formula	symmetry	theory	magnetic-ion contribution to the states at the poorer edge of that gap [%]
monoclinic ordered MoOBr₀.₅Cl₂.₅	No. 4	PBEsol+DMFT at 600 K	64